First-principles data

Formula, Space group, Method, Result
BaSi₂O₅, "Pmn2₁, no. 31", DFT (r2SCAN), unit-cell volume 242.6 Å³; number of formula units Z 2
ZnCu₃Mg₂, "R3̄m, no. 166", DFT (PBE), unit-cell volume (hexagonal axes) 269.5 Å³; number of atoms in the cell 18